Calculated properties

formula & space group & method & result \\
\hline
layered perovskite Sr$_{2}$TiO$_{4}$ & - & DFT-PBEsol & unit cell volume (Z = 2) 187.4 Å³ \\
Ni2GeSi & Pmm2 & PET-OMat-S (machine-learned potential) & unit cell volume 49.64 Å³; number of formula units Z 1 \\
SO$_{2}$ & No. 41 & r2SCAN+D3(BJ) & unit cell volume (12 atoms) 202.5 Å³; volume per atom 16.87 Å³ \\
TiPdSi4 & R-3m & DFT-PBEsol & unit cell volume (hexagonal axes, Z = 3) 282.5 Å³; volume per atom 15.69 Å³ \\
K$_{5}$Co$_{3}$O$_{8}$ & No. 82 & r2SCAN+U & volume of the unit cell 557.8 Å³; number of formula units Z 2 \\
PdAgSn$_{2}$ & No. 164 & optB86b-vdW & unit cell volume (4 atoms) 86.00 Å³ \\
PtSSe & No. 186 & SCAN+rVV10 & unit cell volume 122.2 Å³; number of formula units Z 2 \\
HfWO$_{5}$ & No. 6 & PET-MAD-S 1.6 (machine-learned potential) & unit cell volume 181.1 Å³; number of atoms in the cell 14 \\
Zr$_{4}$C$_{2}$SO & No. 166 & SG4 & cell volume (hexagonal axes) 328.2 Å³; number of formula units Z 3 \\
AgIn$_{2}$AsSe$_{2}$ & No. 119 & DFT-r2SCAN & cell volume V 339.0 Å³; number of formula units Z 2 \\
Mo$_{2}$RhPt & No. 47 & DFT-PBEsol & unit cell volume 58.33 Å³; number of formula units Z 1; volume per atom 14.58 Å³ \\
zinc-blende SiGe & - & GFN1-xTB (tight binding) & unit cell volume 185.2 Å³; number of formula units Z 4 \\
ZrSe$_{2}$ & No. 166 & PET-OMat-S+D3(BJ) (machine-learned potential) & volume of the conventional unit cell (hexagonal axes, Z = 3) 225.5 Å³ \\
ZnTe & No. 160 & PET-MAD-S 1.6+D3(BJ) (machine-learned potential) & cell volume (hexagonal axes, Z = 9) 503.5 Å³ \\
Bi2In4SeTe8 & Cm & PET-OMat-S+D3(BJ) (machine-learned potential) & unit cell volume (30 atoms) 921.0 Å³ \\
Y$_{3}$RuPt$_{2}$ & No. 65 & DFT-r2SCAN & cell volume V (Z = 4) 493.0 Å³ \\
Zn$_{8}$S$_{3}$O$_{2}$SeTe$_{2}$ & No. 25 & SevenNet-l3i5 (machine-learned potential) & volume of the unit cell (16 atoms) 328.7 Å³; volume per atom 20.54 Å³ \\
MoPSb & No. 36 & DFT-PBEsol & unit-cell volume 209.9 Å³; number of formula units Z 4 \\
Cu3Au-type La$_{3}$In & - & r2SCAN+rVV10 & unit cell volume 128.0 Å³; number of formula units Z 1; volume per atom 31.99 Å³ \\
La$_{4}$Zn$_{4}$SiGe$_{3}$ & No. 44 & DFT-r2SCAN & conventional cell volume (24 atoms) 551.6 Å³ \\
La$_{3}$Ni$_{2}$S$_{6}$ & No. 139 & DFT-r2SCAN & volume of the unit cell 483.1 Å³; number of atoms in the cell 22; volume per atom 21.96 Å³ \\
Y$_{4}$In$_{2}$O & No. 139 & MACE-MPA-0 (machine-learned potential) & conventional cell volume (14 atoms) 353.0 Å³ \\
V$_{4}$MoWNi$_{2}$ & No. 65 & PET-OMat-S (machine-learned potential) & unit cell volume 214.8 Å³; number of formula units Z 2 \\
cesium iridium sulfide (CsIrS2) & P63/mmc, #194 & SCAN & volume of the conventional unit cell (8 atoms) 176.7 Å³ \\